Computed values

We ran DFT (PBE) on Li2SrTe2 (P-3m1) and found that its net magnetic moment is 0.00 μB/formula unit.

When Mn2FeTaO6 (R3) is calculated with r²SCAN+U, the total magnetic moment is 0.00 μB per formula unit.